## MnMg2AsO6 [P1, no. 1]
r2SCAN+U results
elastic tensor component C24: 24.9 GPa
elastic tensor component C25: 2.0 GPa
elastic tensor component C26: 0.5 GPa
elastic tensor component C34: 18.1 GPa
elastic tensor component C35: -13.8 GPa
elastic tensor component C36: 3.9 GPa

## BaMo2O14P3 [Cc, no. 9]
r2SCAN+U and HSE06 results
elastic tensor component C44: 31.0 GPa
elastic tensor component C55: 48.0 GPa
elastic tensor component C66: 41.5 GPa
elastic tensor component C15: -1.5 GPa
elastic tensor component C25: 1.2 GPa
elastic tensor component C35: 21.2 GPa

## Ca2GeO4 [Pnma]
r²SCAN results
elastic tensor component C11: 124 GPa
elastic tensor component C12: 62.4 GPa
elastic tensor component C13: 64.8 GPa
elastic tensor component C22: 150 GPa
elastic tensor component C23: 67.0 GPa
elastic tensor component C33: 186 GPa

## BaZn3Sn4O12 [Im-3]
r²SCAN results
elastic tensor component C11: 334 GPa
elastic tensor component C12: 116 GPa
elastic tensor component C44: 72.5 GPa

## PdBa2TeO6 [C2/m, no. 12]
r²SCAN results
elastic tensor component C44: 27.2 GPa
elastic tensor component C55: 35.4 GPa
elastic tensor component C66: 32.1 GPa
elastic tensor component C15: 16.1 GPa
elastic tensor component C25: -7.2 GPa
elastic tensor component C35: 7.8 GPa

## MnZnY2O6 [P21/c, no. 14]
r2SCAN+U results
elastic tensor component C46: 2.5 GPa

## Ta2CSeS [P3m1, no. 156]
r2SCAN+rVV10 results
elastic tensor component C11: 284 GPa
elastic tensor component C12: 59.1 GPa
elastic tensor component C13: 18.4 GPa
elastic tensor component C33: 73.8 GPa
elastic tensor component C44: 18.4 GPa

## Sn2Pt2TaY [Pmn21, no. 31]
r²SCAN results
elastic tensor component C11: 231 GPa
elastic tensor component C12: 85.4 GPa
elastic tensor component C13: 98.0 GPa
elastic tensor component C22: 209 GPa
elastic tensor component C23: 92.2 GPa
elastic tensor component C33: 212 GPa